According to r2SCAN, L12 HoAl3 (remark: 4f moments left out) has a magnetic moment per formula unit of 0.00 μB.
At the r2SCAN+rVV10 level, Ba4AgSe3 (space group Pmmm) shows a magnetic moment per formula unit of 0.3 μB.
According to PBEsol, YFe2Zn (space group R3m) (remark: another spin order may be lower) has a magnetic moment per formula unit of 2.48 μB.
According to r2SCAN, Zr5N4Se4 (space group P2/m) has a magnetic moment per formula unit of 0.00 μB.
According to r2SCAN, Rh4IrCu (space group C2/m) has a magnetic moment per formula unit of 1.54 μB.
At the r2SCAN level, Sc5Zr3N8 (space group R-3m) shows a magnetic moment per formula unit of 0.00 μB.
According to r2SCAN+U+rVV10, Tl8Co3Cl14 (space group C2/m) has a magnetic moment per formula unit of 0.00 μB.
According to r2SCAN, Ti2ReIn (space group P4/mmm) has a magnetic moment per formula unit of 0.00 μB.
According to r2SCAN, ZrTa2B6 (space group P6/mmm) has a magnetic moment per formula unit of 0.00 μB.
According to r2SCAN, AgCu2Co2 (space group R3m) (remark: another spin order may be lower) has a magnetic moment per formula unit of 3.70 μB.
According to r2SCAN, TaMoFe (space group P4/nmm) has a magnetic moment per formula unit of 0.00 μB.
According to PBEsol, Mn2Fe3Pt2Ni (space group Pmm2) (remark: not the ground state; doubtful) has a magnetic moment per formula unit of 15.07 μB.